Sc3TeSe (space group P21/m) by r²SCAN => shear modulus 33.1 GPa, Young's modulus of elasticity 86.0 GPa, Poisson's ratio 0.30, calculated density 5.02 g cm⁻³, modulus of hydrostatic compression 69.1 GPa, universal anisotropy factor A_U 1.3
hexagonal HfFe₆Ge₆ (space group P6/mmm, #191) by r²SCAN => computed E_g 0.00 eV
trigonal W₄S₃Se₅ (space group P3m1, #156), biaxially strained by +2.4% in the (0001) plane, cell otherwise fixed by GFN1-xTB (tight binding) (remark: doubtful: it relaxed to a cell whose proportions differ from the given one's by over 8%) => min. optical phonon freq. at Γ (imag. as negative) 14.18 1/cm
glassy Ge₁₈Si₁₇Te₆₅ by a learned potential => mass density (ρ) 4.727 g cm⁻³, number density 28.246 atoms/nm³, mean coordination number ⟨r⟩ 2.732
hexagonal Sb₂Te by r2SCAN + spin-orbit coupling (remark: The undoped crystal's own electrons and holes change the coefficient by 10 μV/K or more up to 10¹⁹ per cm³ at 300 K, up to 10²⁰ at 600 K and up to 10²⁰ at 900 K, and the second set's often at heavier doping and lower temperature too. Those values, of which some even have their sign reversed, hang on the gap, and on giving electrons and holes the same relaxation time. r2SCAN usually makes a gap too narrow) => intrinsic S at 300 K 39 μV/K, intrinsic S at 600 K 13 μV/K, intrinsic S at 900 K -7 μV/K
triclinic MnFe₃O₂(PO₄)₂ (space group P1̄, #2) by r2SCAN+U => calculated density 4.23 g cm⁻³, energy relative to competing phases 17 meV per atom
Cr2As (space group P4/nmm), (001) surface, ending in Cr over As by r²SCAN => atom-projected moment m of the Cr atoms closest to the surface 3.63 μ_B
rhombohedral aluminium selenide (space group R3̄c, #167), in the Cr₂Se₃ lattice by PET-OMat-S (machine-learned potential) => min. optical phonon freq. at Γ (imag. as negative) 105.5 1/cm